First-principles data

N₂S₄O₂ (P1̄, triclinic)
functional: r2SCAN+rVV10 shifted to the HSE06 gap
long-wavelength index of refraction: 2.07
high-frequency dielectric constant ε_∞: 4.30
index of refraction at 589 nm: 2.21
Δn (long-wavelength limit): 0.759
optical anisotropy Δn (589 nm): 0.967
Abbe value: 8.8

Sr2ZnBi2 (Pbcm)
functional: r2SCAN+rVV10 shifted to the HSE06 gap
long-wavelength index of refraction: 3.58
high-frequency dielectric constant ε_∞: 12.8
index of refraction at 589 nm: 4.94
Δn (long-wavelength limit): 0.573
optical anisotropy Δn (589 nm): 0.250
lowest photon energy with direct absorption coefficient α_dir ≥ 1 μm⁻¹: 0.89 eV